Calculated properties

Ba₅Er₈Zn₄O₂₁ [I4/m]; r2SCAN shifted to the HSE06 gap; refractive index at long wavelengths: 1.97; electronic permittivity: 3.90; refractive index at 589 nm: 2.01; birefringence at long wavelengths: 0.010; birefringence at 589 nm: 0.010; Abbe number: 43
Li₃CmSe₃ [R-3]; r2SCAN shifted to the HSE06 gap; refractive index at long wavelengths: 2.21; electronic permittivity: 4.90; refractive index at 589 nm: 2.31; birefringence at long wavelengths: 0.013; birefringence at 589 nm: 0.015; Abbe number: 16
C₁₅H₉Br₃N₂O₂ [P1]; r2SCAN+rVV10 shifted to the HSE06 gap; refractive index at long wavelengths: 1.84; electronic permittivity: 3.38; refractive index at 589 nm: 1.90; birefringence at long wavelengths: 0.227; birefringence at 589 nm: 0.258; Abbe number: 19
Li₃Al(BO₃)₂ [P-1]; r2SCAN shifted to the HSE06 gap; refractive index at long wavelengths: 1.57; electronic permittivity: 2.47; refractive index at 589 nm: 1.58; birefringence at long wavelengths: 0.064; birefringence at 589 nm: 0.066; Abbe number: 76
Ag₂ThF₆ [Immm]; r2SCAN shifted to the HSE06 gap; refractive index at long wavelengths: 1.60; electronic permittivity: 2.57; refractive index at 589 nm: 1.62; birefringence at long wavelengths: 0.019; birefringence at 589 nm: 0.020; Abbe number: 66
SrCeAg₂F₈ [Pmmm]; r2SCAN shifted to the HSE06 gap; refractive index at long wavelengths: 1.82; electronic permittivity: 3.31; refractive index at 589 nm: 1.95; birefringence at long wavelengths: 0.132; birefringence at 589 nm: 0.628; onset of direct absorption at 1 per μm: 1.83 eV
RbHg2UCl6 [P-3m1]; r2SCAN+rVV10 shifted to the HSE06 gap; refractive index at long wavelengths: 1.90; electronic permittivity: 3.60; refractive index at 589 nm: 2.00; birefringence at long wavelengths: 0.012; birefringence at 589 nm: 0.019; onset of direct absorption at 1 per μm: 2.61 eV
FrIF₄ [I4/mcm]; r2SCAN shifted to the HSE06 gap; refractive index at long wavelengths: 1.58; electronic permittivity: 2.50; refractive index at 589 nm: 1.60; birefringence at long wavelengths: 0.102; birefringence at 589 nm: 0.110; Abbe number: 38